DFT results

DFT-HSE06 gives Fe3As (space group Pm-3m, no. 221) a total magnetic moment of 8.78 μB/formula unit.
r²SCAN+rVV10 gives NiPdPt2S4 (space group Cmmm, no. 65) a total magnetic moment per formula unit of 0.00 μB.
r²SCAN+rVV10 predicts that YCo2Ge2 (space group I4/mmm, no. 139) has a magnetic moment of 0.00 μB/formula unit.
r²SCAN+rVV10 gives Na4CdO3 (space group P-1) a net magnetisation of 0.00 μB per formula unit.
r²SCAN+rVV10 predicts that Li10Tl2S7 (space group R3m) has a magnetic moment of 0.00 μB/formula unit.
DFT-r2SCAN predicts that NaTlReF6 (space group P-31c, no. 163) has a net magnetic moment per f.u. of 0.00 μ_B.
DFT-PBE predicts that K3BiS4 (space group I-43m) has a net moment of 0.00 μB/formula unit.
BLYP predicts that cubic iron germanide has a magnetic moment per formula unit of 1.1 μB.
MS-PBEl gives PuIr2Si2 (space group P4/nmm, no. 129) (remark: not the ground state) a total magnetic moment per formula unit of 4.98 μB.
rev-vdW-DF2 predicts that B2 ZrRu has a net magnetic moment of 0.00 μB/formula unit.
DFT-PBEsol predicts that manganese mononitride (space group I4/mmm, no. 139) has a magnetic moment of 0.00 μB/formula unit.
DFT-PBEsol predicts that C38-type manganese aluminum germanide has a total magnetic moment of 1.83 μB/formula unit.
r²SCAN+rVV10 predicts that 2H epsilon-gallium selenide has a magnetic moment of 0.00 μB per formula unit.
revPBE predicts that chalcopyrite AgFeSe2 (space group I-42d, no. 122) (remark: in its own antiferromagnetic order) has a magnetic moment of 0.00 μB per formula unit.
DFT (LDA) gives Hg2CuTi-type Ti2CoSi (remark: another spin order may be lower) a magnetic moment of 2.93 μB/formula unit.
DFT-PBEsol predicts that RuCo4In3 (space group P4/mmm) (remark: another spin order may be lower) has a net magnetisation of 4.33 μB per formula unit.
DFT-HSE06 predicts that KBi2ScTiOs2O12 (space group P1, no. 1) has a net moment of 0.00 μB/formula unit.
DFT-r2SCAN gives VRh4Zn2Sn (space group P4/mmm, no. 123) a total magnetic moment of 0.00 μB per formula unit.
DFT-r2SCAN predicts that YSbTe (space group P4/nmm, no. 129) has a magnetic moment of 0.00 μB/formula unit.
DFT-PBEsol predicts that Fe3Co2Mn (space group P4/mmm, no. 123) (remark: another spin order may be lower) has a magnetic moment of 12.15 μB per formula unit.
DFT-r2SCAN predicts that Ti4Ni15Pd (space group P4/mmm, no. 123) has a magnetic moment per formula unit of 1.90 μB.
DFT-r2SCAN gives Gd3Co4Ge4 (space group Immm, no. 71) a total magnetic moment per formula unit of 0.00 μB.
DFT-r2SCAN gives Mn3Fe (space group Pmmm, no. 47) a magnetic moment per formula unit of 5.6 μB.
DFT-PBEsol predicts that EuPd2Si2 (space group I4/mmm, no. 139) (remark: in its own antiferromagnetic order) has a magnetic moment per formula unit of 0.00 μB.